1. ScRh4Zn3 [R-3m]: r2SCAN meta-GGA scandium 3d density of states at the Fermi energy per eV per scandium atom 0.18, rhodium 4d density of states at the Fermi energy per eV per rhodium atom 0.58, zinc 3d density of states at the Fermi energy per eV per zinc atom 0.017
2. Mo7Sc6 [R-3m, no. 166]: r2SCAN meta-GGA scandium 3d density of states at the Fermi energy per eV per scandium atom 1.14, molybdenum 4d density of states at the Fermi energy per eV per molybdenum atom 0.88
3. Al16Ni3Zr4 [P4/mmm, no. 123]: r2SCAN meta-GGA zirconium 4d density of states at the Fermi energy per eV per zirconium atom 0.87, nickel 3d density of states at the Fermi energy per eV per nickel atom 0.34, aluminum 3p density of states at the Fermi energy per eV per aluminum atom 0.20
4. Bi6In2Sr5 [Pbam, no. 55]: r2SCAN+rVV10 strontium 4d density of states at the Fermi energy per eV per strontium atom 0.083, indium 5s density of states at the Fermi energy per eV per indium atom 0.003, indium 5p density of states at the Fermi energy per eV per indium atom 0.029, bismuth 6s density of states at the Fermi energy per eV per bismuth atom 0.007, bismuth 6p density of states at the Fermi energy per eV per bismuth atom 0.26
5. Y6GeSi2Te3 [C2/m, no. 12]: r2SCAN+rVV10 yttrium 4d density of states at the Fermi energy per eV per yttrium atom 0.13, germanium 4s density of states at the Fermi energy per eV per germanium atom 0.00, germanium 4p density of states at the Fermi energy per eV per germanium atom 0.12, silicon 3p density of states at the Fermi energy per eV per silicon atom 0.12, tellurium 5s density of states at the Fermi energy per eV per tellurium atom 0.00, tellurium 5p density of states at the Fermi energy per eV per tellurium atom 0.055
6. Ga2Ag2Ca [P4/nmm, no. 129]: r2SCAN meta-GGA calcium 3d density of states at the Fermi energy per eV per calcium atom 0.44, silver 4d density of states at the Fermi energy per eV per silver atom 0.075, gallium 4s density of states at the Fermi energy per eV per gallium atom 0.052, gallium 4p density of states at the Fermi energy per eV per gallium atom 0.64
7. Au7SrBa12 [R-3, no. 148]: r2SCAN meta-GGA barium 5d density of states at the Fermi energy per eV per barium atom 0.82, strontium 4d density of states at the Fermi energy per eV per strontium atom 0.38, gold 5d density of states at the Fermi energy per eV per gold atom 0.023
8. Ga3RhBa3 [C2/m, no. 12]: r2SCAN meta-GGA barium 5d density of states at the Fermi energy per eV per barium atom 0.53, rhodium 4d density of states at the Fermi energy per eV per rhodium atom 0.52, gallium 4s density of states at the Fermi energy per eV per gallium atom 0.031, gallium 4p density of states at the Fermi energy per eV per gallium atom 0.64
9. Nb3Ta2Ti2 [C2/m, no. 12]: r2SCAN meta-GGA titanium 3d density of states at the Fermi energy per eV per titanium atom 1.62, tantalum 5d density of states at the Fermi energy per eV per tantalum atom 1.14, niobium 4d density of states at the Fermi energy per eV per niobium atom 1.25
10. CoBi3 [P21/c]: r2SCAN+rVV10 cobalt 3d density of states at the Fermi energy per eV per cobalt atom 0.74, bismuth 6s density of states at the Fermi energy per eV per bismuth atom 0.023, bismuth 6p density of states at the Fermi energy per eV per bismuth atom 0.31
11. AlNb6Te [Pm-3, no. 200]: r2SCAN meta-GGA niobium 4d density of states at the Fermi energy per eV per niobium atom 1.41, aluminum 3p density of states at the Fermi energy per eV per aluminum atom 0.49, tellurium 5s density of states at the Fermi energy per eV per tellurium atom 0.025, tellurium 5p density of states at the Fermi energy per eV per tellurium atom 0.095
12. Sn2AuPdSr [P4/nmm, no. 129]: r2SCAN meta-GGA strontium 4d density of states at the Fermi energy per eV per strontium atom 0.47, palladium 4d density of states at the Fermi energy per eV per palladium atom 0.23, gold 5d density of states at the Fermi energy per eV per gold atom 0.12, tin 5s density of states at the Fermi energy per eV per tin atom 0.064, tin 5p density of states at the Fermi energy per eV per tin atom 0.55